According to VASP (PBEsol), 475 °C-annealed GaP with an InP content of 45% and magnesium doping of 10^17 cm⁻³ (growth conditions: 1000 °C, anion share 0.8, 10^−1 bar hydrogen) has a log₁₀ of the free-hole density nh in cm⁻³ of 16.93, a log10 dopant solubility [cm^-3] of 19.23 and a dopant supersaturation of -0.643 eV.
At the DFT code (r2SCAN) level, CdTe, doped with 10^18.3 cm⁻³ P, grown at 1000 °C with anion share 0.2 shows a log₁₀ of the free-hole density nh in cm⁻³ of 18.16, an acceptor ionisation energy of 0.0498 eV and a dopant supersaturation of -0.807 eV.
According to VASP (PBEsol), 4H-SiC, doped with 10^20.15 cm⁻³ Al and 10^19.5 cm⁻³ Sn, grown at 2175 °C with anion share 1 has a log₁₀ of the free-hole density nh in cm⁻³ of 19.66, a log10 dopant solubility [cm^-3] of 20.68 and a dopant supersaturation of 0.868 eV.
According to our DFT code (r2SCAN), a crystal of GaAs with zinc doping of 10^20.44 per cm³, thermally annealed at 550 °C following 1000 °C growth at anion share 0.69 under hydrogen at 10^−1 bar has a log₁₀ of the free-hole density nh in cm⁻³ of 20.44, an acceptor ionisation energy of 0.0222 eV and a dopant supersaturation of -0.281 eV.
According to our DFT code (r2SCAN), Be-doped GaAs (10^19.3 cm⁻³) grown at 750 °C with an anion share of 0.6 has a log₁₀ of the free-hole density nh in cm⁻³ of 19.30, a common logarithm of the compensating charge per cubic centimetre of 13.2, a log10 dopant solubility [cm^-3] of 20.64 and a dopant supersaturation of -0.656 eV.
According to VASP (PBEsol with hybrid band edges), Nb-doped MoSe2 (10^20.7 cm⁻³) grown at 1100 °C with an anion share of 0.72 has a log₁₀ of the free-hole density nh in cm⁻³ of 20.70, a log10 dopant solubility [cm^-3] of 20.77 and a dopant supersaturation of -0.0432 eV.
According to VASP (PBEsol), Ga-doped Si (10^19.5 cm⁻³) grown at 1200 °C has a log₁₀ of the free-hole density nh in cm⁻³ of 19.50 and a dopant supersaturation of -0.305 eV.
According to VASP (PBEsol with hybrid band edges), GaP, doped with 10^16.75 cm⁻³ Zn, grown at 1000 °C with anion share 0.3 and 10^−1 bar of hydrogen, annealed at 550 °C has a log₁₀ of the free-hole density nh in cm⁻³ of 16.73, an acceptor ionisation energy of 0.0451 eV, a common logarithm of the compensating charge per cubic centimetre of 12.64, a log10 dopant solubility [cm^-3] of 19.68 and a dopant supersaturation of -1.30 eV.
According to HSE (33% exact exchange) defect energies in mass action, Zn-doped GaSb (10^20.17 cm⁻³) grown at 700 °C with an anion share of 0.9 has a log₁₀ of the free-hole density nh in cm⁻³ of 20.16, a common logarithm of the compensating charge per cubic centimetre of 18.39 and a dopant supersaturation of -0.255 eV.
At the VASP (PBEsol with hybrid band edges) level, GaP with a GaAs content of 10%, doped with 10^19.9 Be atoms/cm³ and 10^19.5 Te atoms/cm³, after growth at 1000 °C with anion share 0.45 shows a log₁₀ of the free-hole density nh in cm⁻³ of 19.38, a log10 dopant solubility [cm^-3] of 20.26 and a dopant supersaturation of -0.0840 eV.
According to VASP (PBEsol with hybrid band edges), GaAs–AlAs alloy (35% AlAs) doped with Mg to 10^17.55 cm⁻³ and grown at 900 °C at anion share 0.42 has a log₁₀ of the free-hole density nh in cm⁻³ of 17.49, an acceptor ionisation energy of 0.0334 eV, a common logarithm of the compensating charge per cubic centimetre of 14.01 and a dopant supersaturation of -0.503 eV.
According to HSE06 defect energies with mass action, WSe2–WS2 alloy (5% WS2) doped with Ta to 10^20.61 cm⁻³ and grown at 1100 °C at anion share 0.8 has a log₁₀ of the free-hole density nh in cm⁻³ of 20.61 and a dopant supersaturation of -0.167 eV.
At the VASP (PBEsol) level, an InP–GaP alloy (10% GaP) with magnesium and tellurium doping levels of 10^18.85 and 10^18.8 cm⁻³, respectively, grown at 1000 °C (anion share 0.5, hydrogen pressure 10^−1 bar) and post-annealed at 475 °C shows a log₁₀ of the free-hole density nh in cm⁻³ of 17.77, a log10 dopant solubility [cm^-3] of 19.90 and a dopant supersaturation of -0.291 eV.
At the HSE (33% exact exchange) defect energies in mass action level, CuI–CuBr alloy (20% CuBr) doped with Li to 10^16.5 cm⁻³ and grown at 350 °C at anion share 0.81 shows a log₁₀ of the free-hole density nh in cm⁻³ of 20.15 and a common logarithm of the compensating charge per cubic centimetre of 14.
At the HSE06 defect energies in mass action level, Ta-doped WSe2 (10^20 cm⁻³) grown at 900 °C with an anion share of 0.45 shows a log₁₀ of the free-hole density nh in cm⁻³ of 19.16, a log10 dopant solubility [cm^-3] of 20.84 and a dopant supersaturation of -0.551 eV.
At the VASP (PBEsol with hybrid band edges) level, (P, S)-codoped ZnTe (10^18.9 and 10^17.5 cm⁻³, respectively) grown at 900 °C and an anion share of 0.2 shows a log₁₀ of the free-hole density nh in cm⁻³ of 18.89, a common logarithm of the compensating charge per cubic centimetre of 17.3 and a dopant supersaturation of -0.135 eV.
At the DFT code (r2SCAN) level, InSe, doped with 10^16.2 cm⁻³ Zn, grown at 600 °C with anion share 0.7 shows a log₁₀ of the free-hole density nh in cm⁻³ of 16.09, a common logarithm of the compensating charge per cubic centimetre of 15.39, a log10 dopant solubility [cm^-3] of 17.75 and a dopant supersaturation of -0.297 eV.
At the DFT code (r2SCAN) level, (K, Sb)-codoped SnSe (10^18.64 and 10^18 cm⁻³, respectively) grown at 283 °C and an anion share of 1 shows a log₁₀ of the free-hole density nh in cm⁻³ of 19.31, a common logarithm of the compensating charge per cubic centimetre of 17.99, a log10 dopant solubility [cm^-3] of 17.40 and a dopant supersaturation of 0.141 eV.
According to our DFT code (r2SCAN), the cubic phase of BN grown with anion share 1 at 900 °C and containing beryllium impurities at 10^18 per cm³ has a log₁₀ of the free-hole density nh in cm⁻³ of 17.38, an acceptor ionisation energy of 0.174 eV and a dopant supersaturation of 0.119 eV.
At the DFT code (r2SCAN) level, 600 °C-annealed ZnSe with a ZnS content of 38% and nitrogen doping of 10^15.6 cm⁻³ (growth conditions: 600 °C, anion share 0.35, 10^0 bar hydrogen) (remark: hydrogen from H2 or its compound with the anion, whichever gives it the lower chemical potential) shows a log₁₀ of the free-hole density nh in cm⁻³ of 15.59 and a dopant supersaturation of -0.165 eV.
According to our DFT code (r2SCAN), Nb-doped MoTe2 (10^20 cm⁻³) grown at 800 °C with an anion share of 0.3 has a log₁₀ of the free-hole density nh in cm⁻³ of 20.00, an acceptor ionisation energy of 0.0649 eV and a dopant supersaturation of -0.470 eV.
According to HSE06 defect energies in mass-action equilibrium, CuScO2 with Mg impurities at 10^18 cm⁻³, obtained under growth conditions of T = 510 °C, anion share 0.45 and Cu share 1 has a log₁₀ of the free-hole density nh in cm⁻³ of 17.32, a common logarithm of the compensating charge per cubic centimetre of 13.23 and a dopant supersaturation of -0.0554 eV.
At the VASP (PBEsol with hybrid band edges) level, aluminum-doped 4H-SiC with a doping concentration of 10^17.7 cm⁻³, annealed at 1200 °C after growth at 1550 °C, an anion share of 0.5 and a hydrogen pressure of 10^−1 bar (remark: hydrogen from H2 or its compound with the anion, whichever gives it the lower chemical potential) shows a log₁₀ of the free-hole density nh in cm⁻³ of 15.69, a common logarithm of the compensating charge per cubic centimetre of 13.34, a log10 dopant solubility [cm^-3] of 19.24 and a dopant supersaturation of -1.02 eV.
According to VASP (PBEsol with hybrid band edges), 4H-SiC, doped with 10^20.7 cm⁻³ Al, grown at 2200 °C with anion share 0.7 has a log₁₀ of the free-hole density nh in cm⁻³ of 18.22, an acceptor ionisation energy of 0.354 eV, a common logarithm of the compensating charge per cubic centimetre of 19.37 and a dopant supersaturation of 0.305 eV.
At the DFT code (r2SCAN) level, ZnTe–CdTe alloy (10% CdTe) doped with Cu to 10^16.7 cm⁻³ and grown at 700 °C at anion share 1 shows a log₁₀ of the free-hole density nh in cm⁻³ of 18.71, an acceptor ionisation energy of 0.0894 eV, a common logarithm of the compensating charge per cubic centimetre of 12.4, a log10 dopant solubility [cm^-3] of 20.36 and a dopant supersaturation of -1.08 eV.
According to VASP (PBEsol), GeSi grown at 900 °C with 30% Si and Ga doping of 10^19.5 cm⁻³ has a log₁₀ of the free-hole density nh in cm⁻³ of 19.51 and a dopant supersaturation of -0.657 eV.
At the VASP (PBEsol with hybrid band edges) level, 4H-SiC with aluminum and germanium doping concentrations of 10^19.4 and 10^19.4 cm^-3, respectively, grown at 1700 °C, an anion share of 0.9 and a hydrogen pressure of 10^−1 bar (remark: hydrogen from H2 or its compound with the anion, whichever gives it the lower chemical potential) shows a log₁₀ of the free-hole density nh in cm⁻³ of 17.02, a common logarithm of the compensating charge per cubic centimetre of 16.48 and a dopant supersaturation of -0.146 eV.
At the HSE (25% exact exchange in Si, 33% in Ge) defect energies in mass action level, boron-doped silicon with a dopant concentration of 10^20.34 cm⁻³, grown at 750 °C under a hydrogen partial pressure of 10^0 bar and subsequently annealed at 500 °C shows a log₁₀ of the free-hole density nh in cm⁻³ of 20.29 and a dopant supersaturation of 0.719 eV.
At the VASP (PBEsol) level, Ta-doped WS2 (10^18.35 cm⁻³) grown at 700 °C with an anion share of 0.6 shows a log₁₀ of the free-hole density nh in cm⁻³ of 17.82, an acceptor ionisation energy of 0.110 eV and a dopant supersaturation of -1.07 eV.
At the VASP (PBEsol with hybrid band edges) level, 4H-SiC, doped with 10^19.6 cm⁻³ Al and 10^19.8 cm⁻³ Ge, grown at 1750 °C with anion share 1 shows a log₁₀ of the free-hole density nh in cm⁻³ of 17.28, an acceptor ionisation energy of 0.354 eV and a dopant supersaturation of -0.0858 eV.
At the VASP (PBEsol with hybrid band edges) level, a crystal of GaSb with beryllium doping of 10^20.28 per cm³, thermally annealed at 550 °C following 550 °C growth at anion share 0.65 under hydrogen at 10^−0.5 bar shows a log₁₀ of the free-hole density nh in cm⁻³ of 20.28, a common logarithm of the compensating charge per cubic centimetre of 17.11, a log10 dopant solubility [cm^-3] of 19.73 and a dopant supersaturation of 0.268 eV.
At the VASP (PBEsol with hybrid band edges) level, InAs with 47% GaAs, doped with 10^17.98 cm⁻³ Zn, grown at 700 °C with anion share 0.58 shows a log₁₀ of the free-hole density nh in cm⁻³ of 17.92, an acceptor ionisation energy of 0.0190 eV, a common logarithm of the compensating charge per cubic centimetre of 14.84, a log10 dopant solubility [cm^-3] of 20.11 and a dopant supersaturation of -0.694 eV.